{"compound": "trigonal NaPbAlF6", "space_group": "P-31c, trigonal", "method": "DFT (r2SCAN)", "average Bader volume of Na [Å^3]": 7.9, "average Bader volume of Pb [Å^3]": 22.5, "average Bader volume of Al [Å^3]": 3.0, "average Bader volume of F [Å^3]": 15.6}
{"compound": "CuSnSeF", "space_group": "P4/nmm", "method": "DFT (r2SCAN)", "average Bader volume of Cu [Å^3]": 13.1, "average Bader volume of Sn [Å^3]": 19.7, "average Bader volume of Se [Å^3]": 24.9, "average Bader volume of F [Å^3]": 13.1}
{"compound": "tetragonal La2MgAu3Al4", "space_group": "P-4m2, tetragonal", "method": "DFT (r2SCAN)", "average Bader volume of La [Å^3]": 23.0, "average Bader volume of Mg [Å^3]": 7.0, "average Bader volume of Au [Å^3]": 34.9, "average Bader volume of Al [Å^3]": 13.8}
{"compound": "orthorhombic MnGaB", "space_group": "Cmmm, orthorhombic", "method": "DFT (r2SCAN)", "average Bader volume of Mn [Å^3]": 9.9, "average Bader volume of Ga [Å^3]": 17.3, "average Bader volume of B [Å^3]": 7.8}
{"compound": "tetragonal Ni7ZnAs2", "space_group": "I4/mmm, tetragonal", "method": "DFT (r2SCAN)", "average Bader volume of Ni [Å^3]": 11.7, "average Bader volume of Zn [Å^3]": 10.8, "average Bader volume of As [Å^3]": 15.1}
{"compound": "tetragonal Sc2PtCu", "space_group": "P4/mmm, tetragonal", "method": "DFT (r2SCAN)", "average Bader volume of Sc [Å^3]": 10.8, "average Bader volume of Pt [Å^3]": 27.4, "average Bader volume of Cu [Å^3]": 20.4}
{"compound": "La2CuRhO6", "space_group": "P-1", "method": "r²SCAN+U", "average Bader volume of La [Å^3]": 17.6, "average Bader volume of Cu [Å^3]": 8.4, "average Bader volume of Rh [Å^3]": 10.6, "average Bader volume of O [Å^3]": 11.5}
{"compound": "monoclinic ZnMnF4", "space_group": "C2/c, monoclinic", "method": "r²SCAN+U", "average Bader volume of Zn [Å^3]": 8.8, "average Bader volume of Mn [Å^3]": 10.1, "average Bader volume of F [Å^3]": 12.7}
{"compound": "tetragonal LaFe2Si2", "space_group": "I4/mmm, tetragonal", "method": "DFT (r2SCAN)", "average Bader volume of La [Å^3]": 20.5, "average Bader volume of Fe [Å^3]": 13.9, "average Bader volume of Si [Å^3]": 18.7}
{"compound": "triclinic Ca4AlTi3Si4O19F", "space_group": "P-1, triclinic", "method": "DFT (r2SCAN)", "average Bader volume of Ca [Å^3]": 11.8, "average Bader volume of Al [Å^3]": 3.2, "average Bader volume of Ti [Å^3]": 6.7, "average Bader volume of Si [Å^3]": 2.8, "average Bader volume of O [Å^3]": 14.2, "average Bader volume of F [Å^3]": 11.4}
{"compound": "orthorhombic Er3FeGe3", "space_group": "Cmcm, orthorhombic", "method": "DFT (r2SCAN)", "average Bader volume of Er [Å^3]": 17.1, "average Bader volume of Fe [Å^3]": 18.1, "average Bader volume of Ge [Å^3]": 24.5}
{"compound": "orthorhombic BaRhOF4", "space_group": "Pbcm, orthorhombic", "method": "DFT (r2SCAN)", "average Bader volume of Ba [Å^3]": 23.1, "average Bader volume of Rh [Å^3]": 10.7, "average Bader volume of O [Å^3]": 11.9, "average Bader volume of F [Å^3]": 13.2}